## ordered K2Na0.5Li0.5BP2 in Cm, #8
v2-sregTM results
median photon energy of the optical transitions: 4.177 eV

## TaSc2B2 in C2/c, #15
HSE06 results
atomic volume: 16.3 Å^3/atom

## TiMoReSe6 in Cm, -1.2% biaxial strain in the (010) plane
r2SCAN+rVV10 results
atomic volume: 20.4 Å^3/atom

## pyrochlore Y2Hf2O7 in Fd-3m
r2SCAN, without spin-orbit coupling, at 300 K results
electron DOS mass: 0.69 mₑ
DOS effective mass md* for holes: 3.97 mₑ

## monoclinic HfO2 in P21/c, #14, Ba_Hf-In_Hf
PBE0 results
remark: the host may rearrange around Ba_Hf–In_Hf(0); the host may rearrange around Ba_Hf–In_Hf(-1)
E(0/-) - E_VBM: 1.21 eV

## MoO(SO4) in P21/m, temperature: 300
HSE06 results
remark: without scattering by spins
κL along the highest-κL direction (BTE, HSE06, 300 K): 4.03 W/mK
Tr(κL)/3 of the isotope-pure crystal at 300 K from the phonon Boltzmann equation with HSE06: 2.87 W/mK
κ_lat (a axis, 300 K, HSE06 BTE): 4.02 W/mK
lattice contribution to the thermal conductivity along b at 300 K (Boltzmann transport, HSE06 hybrid functional): 2.86 W/mK
phonon thermal conductivity along c at 300 K from Boltzmann transport calculations with the HSE06 hybrid functional: 1.65 W/mK

## PbO2 in Pnma
r2SCAN results
bulk modulus K: 111 GPa
experimental value: bulk modulus 225 GPa (PbCl2 type)

## NbTi3Hf2N6 in P-6m2, #187
HSE06 results
remark: doubtful: it includes the strain energy of another functional's geometry
formation energy per atom: -1.61 eV/atom

## ZnCuAs in P63mc, #186
r2SCAN results
B/G: 2.58
vl: 4.40 km s⁻¹
transverse acoustic velocity: 2.23 km s⁻¹
average speed of sound: 2.50 km s⁻¹
Debye temperature: 285 K
theoretical minimum κL: 0.72 W/mK

## Ca3Sb2 in Ia-3, #206
r2SCAN results
κ_lat along the a axis at 300 K from the phonon Boltzmann equation in r2SCAN: 2.34 W/mK
b-axis lattice thermal conductivity at 300 K from the Boltzmann transport equation with r2SCAN: 2.34 W/mK
phonon thermal conductivity along the c axis at 300 K from r2SCAN Boltzmann transport calculations: 2.34 W/mK
mean free path above which phonons carry half of the heat at 300 K (Boltzmann transport, r²SCAN): 72.4 nm
directionally averaged lattice thermal conductivity κl at 300 K for a monoisotopic composition (Peierls–Boltzmann equation, r2SCAN): 2.36 W/mK
Γ_4ph/Γ_total of heat-carrying phonons at 300 K (r2SCAN, BTE): 4.0 %

## In2Pt3 in P63/mmc, #194
r2SCAN results
shear modulus μ: 64 GPa
Young's modulus (Y): 166 GPa

## In2ZnCu2S5 in Cm, #8
HSE06 with spin–orbit coupling results
conductivity-to-relaxation-time ratio (undoped, most conductive direction, 600 K): 7.4e-05 ×10¹⁸ per Ω m s
conductivity-to-relaxation-time ratio (undoped, most conductive direction, 900 K): 0.0053 ×10¹⁸ per Ω m s
undoped electrical conductivity over relaxation time along the second principal axis at 600 K: 5.7e-05 ×10¹⁸ per Ω m s
undoped electrical conductivity over relaxation time along the second principal axis at 900 K: 0.0042 ×10¹⁸ per Ω m s
intrinsic conductivity per relaxation time σ/τ at 600 K along the least conductive axis: 4.5e-05 ×10¹⁸ per Ω m s
intrinsic conductivity per relaxation time σ/τ at 900 K along the least conductive axis: 0.0034 ×10¹⁸ per Ω m s

## GaCdCuS3 in Cm, #8
an optimally tuned hybrid with spin-orbit coupling results
theoretical Eg: 1.67 eV

## ThGeTe in I4/mmm, #139
r2SCAN+rVV10 results
EF-referenced center of mass of the occupied Ge 4p partial DOS: -2.16 eV
Te 5s electron count per atom (filled states): 1.6
EF-referenced center of mass of the occupied Te 5s partial DOS: -11.45 eV
Te 5p electron count per atom (filled states): 4.3
EF-referenced center of mass of the occupied Te 5p partial DOS: -3.17 eV

## AlTlTe2 in I4/mcm, #140, (110) face
r2SCAN+rVV10 results
remark: about 1.1 eV more on a face of like energy
surface semilocal EA: 3.69 eV
surface semi-local DFT ionization potential (IP): 4.57 eV

## NiHf4N2 in Cmcm, #63
r2SCAN results
Fermi-level DOS including spin-orbit effects: 0.49 per eV per atom
cohesive energy including spin-orbit coupling: 6.78 eV/atom

## AuSr2Sb in Fm-3m, #225
a search for surface states (r2SCAN) results
theoretical extent of unoccupied surface states into the band gap: 0.00 eV
theoretical extent of occupied surface states into the band gap: 0.06 eV
theoretical combined extension of occupied and unoccupied surface states into the gap: 0.06 eV

## In3CuSr4 in Pmm2, #25
r2SCAN results
real part of the dielectric constant at a wavelength of 633 nm: -4.0
imaginary part of the dielectric function at 633 nm: 10

## Sc2Te3 in P-31c, #163
HSE06 with spin–orbit coupling results
undoped electrical conductivity over relaxation time at 300 K: 8.6e-05 ×10¹⁸ per Ω m s
undoped electrical conductivity over relaxation time at 600 K: 0.050 ×10¹⁸ per Ω m s
undoped electrical conductivity over relaxation time at 900 K: 0.49 ×10¹⁸ per Ω m s

## Y on an AlSb(001) substrate
r2SCAN results
areal energy density of the interface: -1.85 J/m2

## TiIn2F6 in C2/m, #12
r2SCAN+U+rVV10 results
theoretical Eg: 1.45 eV

## Fe2O(AsO4) in C2/m
r2SCAN+U results
maximum atomic magnetic moment μ_max: 3.95 Bohr magnetons
magnetic polarization J: 0.00 T
E(lowest non-FM order) − E(FM): -50 meV per magnetic atom

## Yb2LiCl5 in C2/c, #15
r2SCAN results
Vzz at the Li nucleus: -0.051 ×10²¹ V/m²
asymmetry parameter of the electric field gradient at Li: 0.75
absolute value of eQV_zz/h at the lithium nucleus: 0.049 MHz
Li NQR frequency ν_NQR (highest line): 0.027 MHz
Vzz at the Yb nucleus: -7.99 ×10²¹ V/m²
asymmetry parameter of the electric field gradient at Yb: 0.93

## melt-quenched amorphous Hf0.51La0.37Zr0.12O0.797N0.679
r2SCAN+rVV10 results
remark: a learned potential made the glass
average Born effective charge of Hf: 4.53 e
average Born effective charge of La: 4.23 e
average Born effective charge of N: -3.34 e
average Born effective charge of O: -2.74 e
average Born effective charge of Zr: 4.74 e